Simulation summary

CrCu5As in P4/mmm | DFT (PBEsol) (remark: not the ground state) | net moment: 0.55 μB per atom
Zn6Se5O in Pm | SevenNet-0 (machine-learned potential) | volume: 21.5 Å³ per atom
Zn2OS in I-42d | DFT (PBEsol) | energy of formation: -1.09 eV per atom
tetragonal CeF8NaRb2 in I-4m2 | hybrid DFT (HSE06) | sizes of the largest moments within atomic spheres (F): 0.14 μB
orthorhombic La2MgMnO8Sr2 in Pmm2 | r2SCAN+U | mean Bader charge (Sr): 1.58 e | mean Bader charge (La): 2.10 e | mean Bader charge (Mg): 1.75 e | mean Bader charge (Mn): 1.98 e | mean Bader charge (O): -1.39 e
monoclinic Ga3Sc3Zn in C2/m | DFT (r2SCAN) | magnetisation: 0.053 T | spin polarisation at Fermi level: 16 %
monoclinic FeO6Sr2Ta in P2_1/c, Sr vacancy migration, ion charge: 2, path: the easiest | r2SCAN+U on a learned potential's paths | migration barrier: 3.44 eV
KAgC2 in P4/mmm, -1.5% biaxial strain in the (110) plane | HISS | computed smallest direct gap: 3.927 eV | energy relative to the unstrained cell: 5.797 meV/atom | mean in-plane stress, positive in tension: -2.646 GPa